[PBE0] skutterudite CeOs4P12: volume of the conventional unit cell = 521.6 Å³, number of atoms in the cell = 34
[PBEsol] Y4Al2SnPbSi4 (P-1): volume of the conventional unit cell (Z = 1) = 251.3 Å³, volume per atom = 20.94 Å³
[r2SCAN] LiCdF3 (R3c): unit cell volume (hexagonal axes) = 345.0 Å³, number of formula units Z = 6
[r2SCAN+rVV10] NaHO (Cmc21): volume of the conventional unit cell (12 atoms) = 116.0 Å³
[MACE-MPA-0 (machine-learned potential)] spinel CdIn2O4 (Fd-3m): unit cell volume (Z = 8) = 809.5 Å³, volume per atom = 14.46 Å³
[r2SCAN+D3(BJ)] ordered In0.75Ga0.25S (Pm): volume of the unit cell (8 atoms) = 200.6 Å³
[r2SCAN] SrPt2Zn3 (P6/mmm): cell volume (Z = 1) = 110.1 Å³
[r2SCAN] CuAl7Ru8O32 (P-1): cell volume (48 atoms) = 472.3 Å³